Fm-3m YSb(100) on a Fm-3m Cu(111) substrate by r²SCAN+rVV10 => work of separation (WoS) 1.88 J m-2, d_min (film–substrate) 2.61 Å, contact potential difference (CPD) -0.850 eV
P4/mbm Mo3B2(100) on a R-3m BaNiF6(11-20) substrate by r²SCAN+rVV10 (remark: this method failed a lab check: work of separation) => work of separation (WoS) 3.49 J m-2